DFT results

| crystal | space group | theory | total magnetic moment per formula unit [μB] |
|---|---|---|---|
| Tl₂ZnHf₄C₂ | R3m, rhombohedral | DFT (r2SCAN) | 0.00 |